Simulation summary

OFR2 gives LaCoAs (I41md, tetragonal) a cell volume of 237.8 Å³, a number of formula units Z of 4 and a volume per atom of 19.82 Å³.